a-C65B35 (density 2.583 g/cm³) was studied in r²SCAN+rVV10 (remark: a learned potential made the glass; this method failed its lab check; its conductivities tend to be low), where its Allen-Feldman thermal conductivity (100 K) equals 0.469 W/(m K), its Allen-Feldman thermal conductivity (150 K) equals 0.880 W/(m K), its Allen-Feldman thermal conductivity (200 K) equals 1.29 W/(m K), its Allen-Feldman thermal conductivity (250 K) equals 1.65 W/(m K), its Allen-Feldman thermal conductivity (400 K) equals 2.38 W/(m K) and its Allen-Feldman thermal conductivity (500 K) equals 2.66 W/(m K).

amorphous 51ZrO2–28BaO–21TiO2 (mol%) was studied in r²SCAN+rVV10 (remark: a learned potential made the glass; this method failed its lab check; its conductivities tend to be low), where its Allen-Feldman thermal conductivity (600 K) equals 0.852 W/(m K).

amorphous 37.4ZrO2–7La2O3–55.6TeO2 (mol%) was studied in r²SCAN+rVV10 (remark: a learned potential made the glass; this method failed its lab check; its conductivities tend to be low), where its Allen-Feldman thermal conductivity (100 K) equals 0.319 W/(m K), its Allen-Feldman thermal conductivity (150 K) equals 0.424 W/(m K), its Allen-Feldman thermal conductivity (200 K) equals 0.499 W/(m K), its Allen-Feldman thermal conductivity (250 K) equals 0.552 W/(m K), its Allen-Feldman thermal conductivity (400 K) equals 0.639 W/(m K) and its Allen-Feldman thermal conductivity (500 K) equals 0.665 W/(m K).

amorphous In94Zn6 oxide was studied in r²SCAN+rVV10 (remark: a learned potential made the glass; this method failed its lab check; its conductivities tend to be low), where its Allen-Feldman thermal conductivity (600 K) equals 0.901 W/(m K).

amorphous 51.5Al2O3–48.5MgO (mol%) was studied in r²SCAN+rVV10 (remark: a learned potential made the glass; this method failed its lab check; its conductivities tend to be low), where its Allen-Feldman thermal conductivity (100 K) equals 0.592 W/(m K), its Allen-Feldman thermal conductivity (150 K) equals 0.934 W/(m K), its Allen-Feldman thermal conductivity (200 K) equals 1.19 W/(m K), its Allen-Feldman thermal conductivity (250 K) equals 1.37 W/(m K), its Allen-Feldman thermal conductivity (400 K) equals 1.67 W/(m K) and its Allen-Feldman thermal conductivity (500 K) equals 1.76 W/(m K).

a-Ge46As11Se31S12 was studied in r²SCAN+rVV10 (remark: a learned potential made the glass; this method failed its lab check; its conductivities tend to be low), where its Allen-Feldman thermal conductivity (100 K) equals 0.181 W/(m K), its Allen-Feldman thermal conductivity (150 K) equals 0.197 W/(m K), its Allen-Feldman thermal conductivity (200 K) equals 0.203 W/(m K), its Allen-Feldman thermal conductivity (250 K) equals 0.206 W/(m K), its Allen-Feldman thermal conductivity (400 K) equals 0.210 W/(m K) and its Allen-Feldman thermal conductivity (500 K) equals 0.211 W/(m K).

a-Ge44Sb14Te31Se11 was studied in r²SCAN+rVV10 (remark: a learned potential made the glass; this method failed its lab check; its conductivities tend to be low), where its Allen-Feldman thermal conductivity (100 K) equals 0.153 W/(m K), its Allen-Feldman thermal conductivity (150 K) equals 0.161 W/(m K), its Allen-Feldman thermal conductivity (200 K) equals 0.164 W/(m K), its Allen-Feldman thermal conductivity (250 K) equals 0.166 W/(m K), its Allen-Feldman thermal conductivity (400 K) equals 0.167 W/(m K) and its Allen-Feldman thermal conductivity (500 K) equals 0.168 W/(m K).

Within r²SCAN+rVV10, amorphous 42SiO2–32TiO2–26GeO2 (mol%) (remark: a learned potential made the glass; this method failed its lab check; its conductivities tend to be low) is found to have a Allen-Feldman thermal conductivity (100 K) of 0.432 W/(m K), a Allen-Feldman thermal conductivity (150 K) of 0.578 W/(m K), a Allen-Feldman thermal conductivity (200 K) of 0.674 W/(m K), a Allen-Feldman thermal conductivity (250 K) of 0.743 W/(m K), a Allen-Feldman thermal conductivity (400 K) of 0.865 W/(m K) and a Allen-Feldman thermal conductivity (500 K) of 0.909 W/(m K).